Formula  Symmetry  System  Method  ε_zz (z normal to the (0001) plane) [%]
FrBe2BO3F2  R32  under biaxial strain of -2% in the (0001) plane  r²SCAN  2.321